At the r2SCAN with HSE06 band edges level, S vacancy in CdZnS2 (Pna21) (site 4a at 0.1 0.14 0.61) (remark: further charges may be stable) shows a transition level above valence band (+2/0) of 1.39 eV and a transition level below conduction band (+2/0) of 1.30 eV.

At the r²SCAN level, Ca3SiN (Pm-3m) shows a unscreened plasma energy of free electrons of 2.89 eV, a lowest plasmon of 7.98 eV, a sunlight absorbed by an opaque piece of 69 %, a daylight through a 10 nm film of 77 % and a mean interband ε2 from 800 to 2500 nm of 9.2.